Simulation summary

crystal & space group & method & result \\
\hline
Ge$_{3}$Si & P$\bar{4}$m2, no. 115 & PET-OMAD-S (machine-learned potential) & unit cell volume 87.84 Å³; number of atoms in the cell 4; volume per atom 21.96 Å³ \\
YAlN2 & C2/m & DFT (PBEsol) & unit cell volume (16 atoms) 220.1 Å³ \\
HgTh$_{2}$N$_{2}$S$_{2}$ & P4$_{2}$/nmc, no. 137 & hybrid DFT (HSE06) & unit cell volume (Z = 2) 288.7 Å³; volume per atom 20.62 Å³ \\
TiSiC2 & P63mc & DFT (PBEsol) & volume of the conventional unit cell 92.46 Å³; number of atoms in the cell 8; volume per atom 11.56 Å³ \\
Y$_{2}$Pt$_{2}$Ni & Immm, no. 71 & DFT (r2SCAN) & unit cell volume 197.4 Å³; number of atoms in the cell 10; volume per atom 19.74 Å³ \\
Hg$_{4}$Ti$_{6}$Ta$_{4}$O$_{25}$ & C2, no. 5 & r2SCAN+U & cell volume 985.9 Å³; number of formula units Z 2 \\
KCaAu$_{2}$P$_{2}$ & P$\bar{3}$m1, no. 164 & DFT (r2SCAN) & volume of the conventional unit cell 138.6 Å³; number of formula units Z 1 \\
RuNi6Cu5 & Immm & SevenNet-l3i5 (machine-learned potential) & cell volume 272.9 Å³; number of atoms in the cell 24 \\